DFT results

Formula, Symmetry, Functional, Average volume per atom [A^3/atom]
Pd6GeSi2, P-62m, r2SCAN, 14